Calculated properties

[PW91] hexagonal Si₂TiW (P-6m2, No. 187): volume of the unit cell = 60.28 Å³, number of atoms in the cell = 4
[r2SCAN+rVV10] tetragonal ordered Ga₀.₅Al₀.₅Bi (P-4m2, No. 115): volume of the unit cell = 127.0 Å³, number of atoms in the cell = 4
[r2SCAN+SOC] cubic MgPt₆Zn (Fm-3m, No. 225): volume of the unit cell = 478.3 Å³, number of formula units Z = 4
[PET-OMat-S (machine-learned potential)] MoVSi2 (Cmmm): volume of the unit cell = 109.9 Å³, number of atoms in the cell = 8
[GFN1-xTB (tight binding)] cubic Ge₄Si₃Sn (P-43m, No. 215): volume of the unit cell = 192.5 Å³, number of formula units Z = 1, volume per atom = 24.07 Å³
[DFT (LDA)] rhombohedral yttrium chromite (R-3c, No. 167) (remark: not the ground state): volume of the unit cell (hexagonal axes, 30 atoms) = 312.2 Å³
[hybrid DFT (HSE06)] orthorhombic HfSc₃ (Immm, No. 71): volume of the unit cell = 194.6 Å³, number of atoms in the cell = 8, volume per atom = 24.33 Å³
[DFT (r2SCAN)] WTcP2 (P-6m2): volume of the unit cell (Z = 1) = 56.80 Å³, volume per atom = 14.20 Å³
[vdW-DF2] ordered Hf₀.₅Zr₀.₅O₂ (I-4m2, No. 119): volume of the unit cell (12 atoms) = 180.2 Å³
[DFT-PBEsol] trigonal HgMg₅Se₅Te (P3m1, No. 156): volume of the unit cell (Z = 1) = 333.0 Å³
[DFT (r2SCAN)] B35 CoSn: volume of the unit cell = 102.8 Å³, number of formula units Z = 3, volume per atom = 17.13 Å³
[PET-OMat-S (machine-learned potential)] monoclinic Pb₃S₅Sn₂ (C2/m, No. 12): volume of the unit cell (20 atoms) = 524.3 Å³
[DFT-PBEsol] rhombohedral CLaLuO (R3m, No. 160): volume of the unit cell (hexagonal axes) = 192.1 Å³, number of formula units Z = 3
[r2SCAN+rVV10] monoclinic ordered In₀.₃₇₅Ga₀.₅Al₀.₁₂₅P (Pm, No. 6): volume of the unit cell (16 atoms) = 352.6 Å³
[BEEF-vdW] orthorhombic Co₂Pd₃RuSi₃ (Amm2, No. 38) (remark: doubtful): volume of the unit cell (Z = 2) = 241.6 Å³
[DFT (r2SCAN)] monoclinic CuGaGe₂N₄ (Pc, No. 7): volume of the unit cell = 178.7 Å³, number of formula units Z = 2
[DFT-PBEsol] tetragonal Ag₂CuNTe₄ (I-4, No. 82): volume of the unit cell (Z = 2) = 391.5 Å³
[DFT-PBEsol] orthorhombic Ag₂BaS₄Sn (I222, No. 23): volume of the unit cell = 388.3 Å³, number of formula units Z = 2
[optB88-vdW] orthorhombic AlS₂SbTe (Cmc2₁, No. 36): volume of the unit cell = 539.6 Å³, number of atoms in the cell = 20
[DFT (r2SCAN)] monoclinic sodium nickel oxide (P2₁/c, No. 14): volume of the unit cell = 78.08 Å³, number of formula units Z = 2, volume per atom = 9.760 Å³
[DFT (r2SCAN)] Pb2ZrTiO6 (P4/mmm): volume of the unit cell (10 atoms) = 133.7 Å³
[DFT (LDA)] trigonal AgBr₄Sb (P3m1, No. 156): volume of the unit cell = 171.2 Å³, number of atoms in the cell = 6
[DFT (r2SCAN)] monoclinic ordered Hf₀.₇₅Zr₀.₂₅PdGe (Pm, No. 6): volume of the unit cell (12 atoms) = 202.3 Å³, volume per atom = 16.86 Å³
[DFT-PBEsol] KNaIn2I4 (P2/m): volume of the unit cell = 313.9 Å³, number of atoms in the cell = 8, volume per atom = 39.24 Å³
[SevenNet-l3i5 (machine-learned potential)] monoclinic ordered Rb₀.₅Na₀.₅Ag₂AuS₂ (C2/m, No. 12): volume of the unit cell (24 atoms) = 740.0 Å³
[DFT (r2SCAN)] Sr4Hf3Si(BO3)8 (R-3): volume of the unit cell (hexagonal axes) = 1394 Å³, number of atoms in the cell = 120
[DFT (LDA)] tetragonal Ba₂LiNS (P4/mmm, No. 123): volume of the unit cell (5 atoms) = 113.9 Å³
[DFT-PBEsol] monoclinic ordered CdS₀.₂₅Se₀.₂₅Te₀.₅ (Cm, No. 8): volume of the unit cell = 483.4 Å³, number of atoms in the cell = 16
[SevenNet-l3i5 (machine-learned potential)] orthorhombic BaCuLaS₂Se (Cmcm, No. 63): volume of the unit cell = 646.6 Å³, number of atoms in the cell = 24
[DFT (r2SCAN)] orthorhombic AsNiV (Pnma, No. 62): volume of the unit cell = 158.8 Å³, number of formula units Z = 4
[DFT (r2SCAN)] orthorhombic GeIr₂Sr₂ (Immm, No. 71): volume of the unit cell (10 atoms) = 225.9 Å³
[SOGGA] rhombohedral Hg₅SSeTe₃ (R3m, No. 160): volume of the unit cell (hexagonal axes) = 934.5 Å³, number of formula units Z = 3